When wesselsite (strontium copper tetrasilicate) is calculated with r²SCAN+U, the average Bader volume per Sr atom is 16.9 Å^3, the average Bader volume per Cu atom is 13.6 Å^3, the average Bader volume per Si atom is 2.7 Å^3 and the average Bader volume per O atom is 17.1 Å^3.
When GaRu4Zr3 (space group P4/mmm) is calculated with DFT (r2SCAN), the average Bader volume per Zr atom is 12.7 Å^3, the average Bader volume per Ru atom is 20.1 Å^3 and the average Bader volume per Ga atom is 12.7 Å^3.
When HfVPd14 (space group P4/mmm) is calculated with DFT (r2SCAN), the average Bader volume per Hf atom is 11.8 Å^3, the average Bader volume per V atom is 10.1 Å^3 and the average Bader volume per Pd atom is 15.7 Å^3.
We ran r²SCAN+rVV10 on Ca7Sb3N2 (space group I4/mmm) and found that its average Bader volume per Ca atom is 14.3 Å^3, its average Bader volume per Sb atom is 51.8 Å^3 and its average Bader volume per N atom is 19.1 Å^3.
When Zn5Au3Sc2 (space group Cmc2_1) is calculated with DFT (r2SCAN), the average Bader volume per Sc atom is 11.7 Å^3, the average Bader volume per Au atom is 25.1 Å^3 and the average Bader volume per Zn atom is 14.8 Å^3.
When Zn3AgSr (space group Cmcm) is calculated with DFT (r2SCAN), the average Bader volume per Sr atom is 19.7 Å^3, the average Bader volume per Ag atom is 25.6 Å^3 and the average Bader volume per Zn atom is 19.7 Å^3.
When Rb3HTe (space group Pm-3m) is calculated with r²SCAN+rVV10, the average Bader volume per Rb atom is 29.6 Å^3, the average Bader volume per H atom is 15.0 Å^3 and the average Bader volume per Te atom is 66.5 Å^3.
We ran r²SCAN+rVV10 on W2TeSe2S (space group P3m1) and found that its average Bader volume per W atom is 14.5 Å^3, its average Bader volume per Te atom is 27.2 Å^3, its average Bader volume per Se atom is 24.1 Å^3 and its average Bader volume per S atom is 22.3 Å^3.
We ran DFT (r2SCAN) on CrMnPtGa (space group F-43m) and found that its average Bader volume per Cr atom is 11.8 Å^3, its average Bader volume per Mn atom is 11.3 Å^3, its average Bader volume per Pt atom is 21.4 Å^3 and its average Bader volume per Ga atom is 13.1 Å^3.
We ran DFT (r2SCAN) on Cr3Fe4 (space group I4/mmm) and found that its average Bader volume per Cr atom is 11.8 Å^3 and its average Bader volume per Fe atom is 12.5 Å^3.
We ran r²SCAN+rVV10 on BiCdO2I (space group P21/m) and found that its average Bader volume per Bi atom is 21.1 Å^3, its average Bader volume per Cd atom is 16.9 Å^3, its average Bader volume per O atom is 14.1 Å^3 and its average Bader volume per I atom is 43.1 Å^3.
When AuTi4GeC2 (space group P-6m2) is calculated with DFT (r2SCAN), the average Bader volume per Ti atom is 9.3 Å^3, the average Bader volume per Au atom is 23.7 Å^3, the average Bader volume per Ge atom is 21.5 Å^3 and the average Bader volume per C atom is 13.1 Å^3.
We ran r²SCAN+rVV10 on PbFCl-type CaBrF (space group P4/nmm) and found that its average Bader volume per Ca atom is 12.4 Å^3, its average Bader volume per Br atom is 34.5 Å^3 and its average Bader volume per F atom is 12.6 Å^3.
When gruzdevite (Hg3Cu6Sb4S12) is calculated with DFT (r2SCAN), the average Bader volume per Cu atom is 13.9 Å^3, the average Bader volume per Hg atom is 24.1 Å^3, the average Bader volume per Sb atom is 24.7 Å^3 and the average Bader volume per S atom is 24.1 Å^3.
We ran DFT (r2SCAN) on Co12LaB6 (space group R-3m) and found that its average Bader volume per La atom is 19.1 Å^3, its average Bader volume per Co atom is 10.3 Å^3 and its average Bader volume per B atom is 7.9 Å^3.
We ran DFT (r2SCAN) on Pt5NiFe2 (space group Pbam) and found that its average Bader volume per Fe atom is 9.6 Å^3, its average Bader volume per Ni atom is 10.4 Å^3 and its average Bader volume per Pt atom is 16.7 Å^3.
We ran r²SCAN+rVV10 on C15H14BrN (space group Cc) and found that its average Bader volume per C atom is 10.3 Å^3, its average Bader volume per H atom is 6.6 Å^3, its average Bader volume per N atom is 16.8 Å^3 and its average Bader volume per Br atom is 37.1 Å^3.
When GaLiRbI3 (space group P2_1/m) is calculated with r²SCAN+rVV10, the average Bader volume per Rb atom is 29.7 Å^3, the average Bader volume per Li atom is 4.2 Å^3, the average Bader volume per Ga atom is 25.0 Å^3 and the average Bader volume per I atom is 54.7 Å^3.
We ran DFT (r2SCAN) on Y2GeSi (space group Amm2) and found that its average Bader volume per Y atom is 16.9 Å^3, its average Bader volume per Ge atom is 27.8 Å^3 and its average Bader volume per Si atom is 27.4 Å^3.
When Pd3Mn2Sb (space group P-3m1) is calculated with DFT (r2SCAN), the average Bader volume per Mn atom is 11.7 Å^3, the average Bader volume per Pd atom is 18.1 Å^3 and the average Bader volume per Sb atom is 19.0 Å^3.
When Ba5Si2Sb (space group I4/mcm) is calculated with DFT (r2SCAN), the average Bader volume per Ba atom is 33.4 Å^3, the average Bader volume per Si atom is 40.9 Å^3 and the average Bader volume per Sb atom is 58.1 Å^3.
When Cr2IrAl2B2 (space group Cmmm) is calculated with DFT (r2SCAN), the average Bader volume per Cr atom is 10.2 Å^3, the average Bader volume per Ir atom is 24.7 Å^3, the average Bader volume per Al atom is 4.7 Å^3 and the average Bader volume per B atom is 9.4 Å^3.
When CuZnP (space group C2) is calculated with DFT (r2SCAN), the average Bader volume per Cu atom is 13.2 Å^3, the average Bader volume per Zn atom is 13.2 Å^3 and the average Bader volume per P atom is 20.2 Å^3.
When SrCu2GeP (space group I4mm) is calculated with DFT (r2SCAN), the average Bader volume per Sr atom is 17.2 Å^3, the average Bader volume per Cu atom is 14.2 Å^3, the average Bader volume per Ge atom is 20.1 Å^3 and the average Bader volume per P atom is 21.4 Å^3.
We ran DFT (r2SCAN) on In4Pd3RhSr2 (space group P-4m2) and found that its average Bader volume per Sr atom is 19.8 Å^3, its average Bader volume per Rh atom is 24.2 Å^3, its average Bader volume per Pd atom is 25.7 Å^3 and its average Bader volume per In atom is 22.6 Å^3.
When Rb3OI (space group P63/mmc) is calculated with r²SCAN+rVV10, the average Bader volume per Rb atom is 29.7 Å^3, the average Bader volume per O atom is 20.5 Å^3 and the average Bader volume per I atom is 61.6 Å^3.
When YZn11Al (space group C2/m) is calculated with DFT (r2SCAN), the average Bader volume per Y atom is 16.2 Å^3, the average Bader volume per Zn atom is 15.6 Å^3 and the average Bader volume per Al atom is 11.2 Å^3.
We ran DFT (r2SCAN) on Ba3In4Sn4 (space group Immm) and found that its average Bader volume per Ba atom is 30.1 Å^3, its average Bader volume per In atom is 29.9 Å^3 and its average Bader volume per Sn atom is 38.0 Å^3.
When C14H8Cu2N14 (space group P2_1/c) is calculated with r²SCAN+rVV10, the average Bader volume per Cu atom is 10.0 Å^3, the average Bader volume per C atom is 8.1 Å^3, the average Bader volume per N atom is 17.7 Å^3 and the average Bader volume per H atom is 6.3 Å^3.
When Ta4NbIn (space group C2/m) is calculated with DFT (r2SCAN), the average Bader volume per Ta atom is 18.5 Å^3, the average Bader volume per Nb atom is 17.0 Å^3 and the average Bader volume per In atom is 20.7 Å^3.
We ran DFT (r2SCAN) on Rh2HoB2C (space group I4/mmm) and found that its average Bader volume per Ho atom is 14.7 Å^3, its average Bader volume per Rh atom is 16.2 Å^3, its average Bader volume per B atom is 5.4 Å^3 and its average Bader volume per C atom is 15.0 Å^3.
We ran DFT (r2SCAN) on VZr2N2 (space group C2/m) and found that its average Bader volume per Zr atom is 13.3 Å^3, its average Bader volume per V atom is 14.5 Å^3 and its average Bader volume per N atom is 11.7 Å^3.